CuLa in P6_3/mmc was studied in PBEsol, where its bulk modulus B equals 28 GPa. Within r²SCAN+rVV10, Ge2SbTe4 in C2/m is found to have a bulk modulus B of 40 GPa. AgCaSr in I4mm was studied in PBEsol, where its bulk modulus B equals 25 GPa. CdHg2S3 in Cc was studied in r²SCAN+rVV10, where its bulk modulus B equals 62 GPa. Within r²SCAN, Zn4MgY2 in C2/m is found to have a bulk modulus B of 69 GPa. Sn6Nb6La in P6/mmm was studied in r²SCAN, where its bulk modulus B equals 125 GPa. Al2Zn5 in P4/mbm was studied in r²SCAN, where its bulk modulus B equals 76 GPa. DyNiSO7H3 in Pnma was studied in r²SCAN+U, where its bulk modulus B equals 83 GPa. Within r²SCAN, TiTa3 in C2/m is found to have a bulk modulus B of 174 GPa. Ni4Sc3Ge4 in Immm was studied in r²SCAN, where its bulk modulus B equals 140 GPa. dyscrasite (Ag3Sb) in Pmm2 was studied in r²SCAN, where its bulk modulus B equals 81 GPa. V2GeAs in P2_1/m was studied in r²SCAN, where its bulk modulus B equals 92 GPa.